DFT results

Calculations on hcp Pb in P6$_3$/mmc with EAM (force field) yield a volume of the conventional unit cell (2 atoms) of 60.86 Å³.

Calculations on cubic CaZrF6 in Fm-3m with PBE0 yield a cell volume V (32 atoms) of 624.0 Å³.